Calculated properties

PET-OMAD-S (machine-learned potential) predicts that VTa2B2 (space group P4/mbm) has a cell volume (Z = 2) of 114.3 Å³ and a volume per atom of 11.43 Å³.
r2SCAN gives rhombohedral KTa(PO4)2 (space group R-3) a cell volume (hexagonal axes) of 532.1 Å³ and a number of atoms in the cell of 36.